Computed values

HSE06 run on zircon-type ZrSiO₄, F-N pair (F_O–N_O) (remark: F_O–N_O(+5) may not be converged; the host may rearrange around F_O–N_O(+5); the host may rearrange around N_O(+4)) finished: E_bind for (F_O-N_O)⁺⁵ from F_O⁺¹ + N_O⁺⁴ (positive if bound) = -0.74 eV